First-principles data

With r²SCAN, we obtain for LiTaOF₄ in Pnma, no. 62 a theoretical density of 3.84 g/cc, an energy relative to competing phases of 4 meV/atom and a cohesion energy of 5.66 eV per atom.
With r²SCAN, we obtain for cubic double perovskite barium magnesium rhenium oxide a theoretical density of 7.31 g/cc, an energy relative to competing phases of -47 meV/atom, a cohesion energy of 5.75 eV per atom and a D(EF) of 0.40 per eV per atom.